Simulation summary

r²SCAN+rVV10 gives C14H26CdN2O12 [P-1] an elastic stiffness constant C45 of 7.3 GPa, an elastic stiffness constant C46 of -5.3 GPa and an elastic stiffness constant C56 of -2.2 GPa.

r2SCAN gives F2ORu [P21/c] an elastic stiffness constant C44 of 41.3 GPa, an elastic stiffness constant C55 of 36.8 GPa, an elastic stiffness constant C66 of 19.9 GPa, an elastic stiffness constant C15 of 1.4 GPa, an elastic stiffness constant C25 of 5.8 GPa and an elastic stiffness constant C35 of 8.4 GPa.

r2SCAN gives LaYO3 [P21/m] an elastic stiffness constant C44 of 64.1 GPa, an elastic stiffness constant C55 of 18.3 GPa, an elastic stiffness constant C66 of 39.5 GPa, an elastic stiffness constant C15 of 6.4 GPa, an elastic stiffness constant C25 of 2.7 GPa and an elastic stiffness constant C35 of 15.4 GPa.

r2SCAN gives ordered FeTe1.5S0.5 [Pm] an elastic stiffness constant C44 of 30.2 GPa, an elastic stiffness constant C55 of 30.4 GPa, an elastic stiffness constant C66 of 24.6 GPa, an elastic stiffness constant C15 of 15.8 GPa, an elastic stiffness constant C25 of 5.6 GPa and an elastic stiffness constant C35 of 21.8 GPa.

r²SCAN+U gives Co3O14P4 [P-1] an elastic stiffness constant C45 of -0.1 GPa, an elastic stiffness constant C46 of 5.5 GPa and an elastic stiffness constant C56 of -8.0 GPa.

r²SCAN+rVV10 gives Ba5P2Pb [I4/mcm] an elastic stiffness constant C11 of 51.3 GPa, an elastic stiffness constant C12 of 25.1 GPa, an elastic stiffness constant C13 of 13.3 GPa, an elastic stiffness constant C33 of 42.8 GPa, an elastic stiffness constant C44 of 15.7 GPa and an elastic stiffness constant C66 of 25.9 GPa.

r2SCAN predicts that HoPS4 (holmium thiophosphate) [I41/acd] has an elastic stiffness constant C11 of 68.3 GPa, an elastic stiffness constant C12 of 33.7 GPa, an elastic stiffness constant C13 of 28.5 GPa, an elastic stiffness constant C33 of 103 GPa, an elastic stiffness constant C44 of 28.2 GPa and an elastic stiffness constant C66 of 27.1 GPa.

r2SCAN predicts that V3Mo8 [C2/m] has an elastic stiffness constant C44 of 85.0 GPa, an elastic stiffness constant C55 of 108 GPa, an elastic stiffness constant C66 of 84.5 GPa, an elastic stiffness constant C15 of -34.1 GPa, an elastic stiffness constant C25 of -1.8 GPa and an elastic stiffness constant C35 of 33.3 GPa.